First-principles data

MoAsP [#29] / HSE06 / cell volume V 372.7 Å³ / number of formula units Z 8
BaMgO2 [P4/mmm] / r2SCAN / unit cell volume 66.85 Å³ / number of atoms in the cell 4 / volume per atom 16.71 Å³
sulvanite-type Cu₃NbTe₄ / r2SCAN / volume of the unit cell (8 atoms) 212.0 Å³
Ba₈SrB₆N₁₂ [#221] / r2SCAN / unit cell volume 506.8 Å³ / number of atoms in the cell 27
BeAg₂SnTe₄ [#121] / PBEsol / conventional cell volume 470.4 Å³ / number of atoms in the cell 16
Ni₂AuSn [#63] / r2SCAN / cell volume V (Z = 4) 231.3 Å³ / volume per atom 14.46 Å³
alpha-iron oxyhydroxide / r2SCAN / unit cell volume (Z = 4) 138.4 Å³
rhombohedral nickel subsulfide / PET-MAD-S 1.6 (machine-learned potential) / unit cell volume (hexagonal axes) 197.2 Å³ / number of formula units Z 3
Li3OsIr2 [P63/mmc] / r2SCAN / unit-cell volume 160.4 Å³ / number of formula units Z 2
Mg₃Cd₃SeSTe₄ [#8] / PBEsol / cell volume V 734.3 Å³ / number of atoms in the cell 24 / volume per atom 30.60 Å³
rock-salt GeC [Fm-3m] / PBEsol / unit cell volume 81.72 Å³ / number of formula units Z 4
Tl₂SrPbI₆ [#12] / r2SCAN / conventional cell volume (20 atoms) 860.1 Å³
ruthenium monophosphide [#62] / PBEsol / cell volume V 105.2 Å³ / number of formula units Z 4
TaNb3C4 [R-3m] / PET-OMat-S (machine-learned potential) / cell volume V (hexagonal axes) 273.1 Å³ / number of formula units Z 3
V₂Sn₂S₇Se [#156] / PBE+D3(BJ) / unit-cell volume 239.3 Å³ / number of atoms in the cell 12 / volume per atom 19.95 Å³
Au₃Cu [#139] / PBEsol / volume of the conventional unit cell (Z = 2) 125.8 Å³